Simulation summary

Within r2SCAN, double perovskite OsMgSr2O6 is found to have a calculated band gap with spin-orbit coupling of 0.00 eV.
A random substitutional alloy of MoxW1−xSe2 (x = 0.639) (P63/mmc) was studied in HSE06, where its calculated band gap with spin-orbit coupling equals 1.40 eV, its calculated least direct gap equals 1.84 eV and its calculated gap bowing equals 0.02 eV.
Within r2SCAN, PtPdCa4 (P4/mmm) is found to have a calculated band gap with spin-orbit coupling of 0.00 eV.
Nb3TaMg2N6 (C2/m) was studied in HSE06, where its calculated band gap with spin-orbit coupling equals 0.00 eV.
Within r2SCAN, AuPtPdFe (P4mm) is found to have a calculated band gap with spin-orbit coupling of 0.00 eV.
Sb (Imm2) was studied in HSE06, where its calculated band gap with spin-orbit coupling equals 0.00 eV. In experiments on Sb (amorphous), the band gap is 0.1 eV.
Within r2SCAN, Au2MgY2 (P4/mbm) is found to have a calculated band gap with spin-orbit coupling of 0.00 eV.
Hf3InN2 (P63/mmc) was studied in HSE06, where its calculated band gap with spin-orbit coupling equals 0.00 eV.
A random substitutional alloy of Cu2SiSe2.688S0.312 (Cc) was studied in HSE06, where its calculated band gap with spin-orbit coupling equals 1.47 eV and its calculated gap bowing equals 0.27 eV.
Within HSE06, LaAuS (R-3m) is found to have a calculated band gap with spin-orbit coupling of 0.00 eV.
Sn2W3V3 (R32) was studied in r2SCAN, where its calculated band gap with spin-orbit coupling equals 0.00 eV.
Within r2SCAN, Au4ZrMg5 (P4/mmm) is found to have a calculated band gap with spin-orbit coupling of 0.00 eV.
BiAuSb2 (C2/m) was studied in HSE06, where its calculated band gap with spin-orbit coupling equals 0.00 eV.
Ru5Ta4Sc (P4/mmm) was studied in r2SCAN, where its calculated band gap with spin-orbit coupling equals 0.00 eV.
Within r2SCAN, SnPdPr (P-62m) (remark: 4f levels left out) is found to have a calculated band gap with spin-orbit coupling of 0.00 eV.
Within r2SCAN, Pb3Yb5 (P63/mcm) is found to have a calculated band gap with spin-orbit coupling of 0.00 eV.
Within HSE06, Hg12Sr3TeS14 (C2) is found to have a calculated band gap with spin-orbit coupling of 2.08 eV.
Ga2InPt3 (P21/m) was studied in r2SCAN, where its calculated band gap with spin-orbit coupling equals 0.00 eV.
Within r2SCAN, NpAsP (P4/nmm) is found to have a calculated band gap with spin-orbit coupling of 0.00 eV.
Within r2SCAN, MoSnO4 (I41md) is found to have a calculated band gap with spin-orbit coupling of 0.00 eV.
Within r2SCAN, GaIr2Ni4Si (P-4m2) is found to have a calculated band gap with spin-orbit coupling of 0.00 eV.
Rh3BiO6 (Cmmm) was studied in HSE06, where its calculated band gap with spin-orbit coupling equals 0.00 eV.
Pt3PdFe4 (Pmmm) was studied in r2SCAN, where its calculated band gap with spin-orbit coupling equals 0.00 eV.
Within r2SCANh, Sn4PdCa23O32 (P2/m) is found to have a calculated band gap with spin-orbit coupling of 1.47 eV, a density of 3.91 g/cm³ and an energy above competing phases of 43 meV/atom.
Within HSE06, a random substitutional alloy of HgxMg1−xTe (x = 0.257) (F-43m) is found to have a calculated band gap with spin-orbit coupling of 1.87 eV and a calculated gap bowing of 1.67 eV.
Within HSE06 (with r2SCAN's spin-orbit coupling added), GaGeSe (P-3m1) (gap: HSE06, wavelength: 589, thickness: 500) is found to have a calculated band gap with spin-orbit coupling of 0.98 eV and a calculated excess of the least direct gap over the band gap with spin-orbit coupling of 0.00 eV.
CePuAl4 (F-43m) was studied in r2SCAN, where its calculated band gap with spin-orbit coupling equals 0.00 eV.
Within HSE06, WFe2Li4TeO12 (P1) is found to have a calculated band gap with spin-orbit coupling of 1.46 eV.
Within r2SCAN, IrPdRbO6 (P312) is found to have a calculated band gap with spin-orbit coupling of 0.00 eV.
Within HSE06, a random substitutional alloy of AgCuCdGeS4 (Pmn21) is found to have a calculated band gap with spin-orbit coupling of 1.60 eV and a calculated gap bowing of 0.44 eV.
Within HSE06, AuGe2S2 (C2/m) is found to have a calculated band gap with spin-orbit coupling of 0.00 eV.
PtIrNi2 (R-3m) was studied in r2SCAN, where its calculated band gap with spin-orbit coupling equals 0.00 eV.